First-principles data

compound	space group	functional	remark	result
In2Ga2AsSb3	#115	rev-vdW-DF2	doubtful: the cell isn't fully relaxed	unit cell volume 253.2 Å³; number of formula units Z 1
NaSiTe2	#4	r²SCAN+rVV10	-	unit cell volume (Z = 8) 1061 Å³
Li2PdH4	#139	MACE-MPA-0 (machine-learned potential)	-	unit cell volume 137.5 Å³; number of atoms in the cell 14
CdZnSSe	P-6m2	rev-vdW-DF2	-	unit-cell volume (8 atoms) 215.7 Å³